| Formula | Symmetry | System | Functional | Electronic specific heat coefficient [mJ/(mol K²)] | measured |
|---|---|---|---|---|---|
| hcp Co | - | -2.4% uniaxial deformation along [1-100], cell otherwise fixed | PBEsol+DMFT | 11.56 | unstrained Co (P63/mmc): Sommerfeld coefficient 4.5 mJ/(mol K²) |
| Ti3Si4 | I4/mmm | - | PBEsol+DMFT | 19.607 | - |
| Co5Ni3 | Cmmm | uniaxial strain ε = +0.75% along [100] | PBEsol+DMFT | 165.28 | - |
| MgNd2CoCd | P4/mmm | - | PBEsol+DMFT | 9.195 | - |
| Co4ZnGa3 | P4/mmm | (110) facet, film thickness 4.0 Å | PBEsol+DMFT | 105.68 | - |
| Co5Ni | Pm | - | PBEsol+DMFT | 101.16 | - |
| Hf2Nb2CN3 | P2/m | (110) facet, film thickness 5.3 Å | PBEsol+DMFT | 5.344 | - |
| TaRhCo | P6_3/mmc | - | PBEsol+DMFT | 8.913 | - |
| VCo2Zn | P4/mmm | shear strain of +4.5% between the [110] and [001] directions | PBEsol+DMFT | 14.036 | - |
| HfNi4Au | F-43m | - | PBEsol+DMFT | 13.776 | - |
| PdCrO4 | Cmmm | - | PBEsol+DMFT | 6.162 | - |
| ZrNiBi | F-43m | (110) surface, 4.4 Å film | PBEsol+DMFT | 23.109 | - |